Formula & Symmetry & Method & Average electron effective mass [m_0] \\
\hline
InCoTlF6 & C2/m & r2SCAN+U & 1.40 \\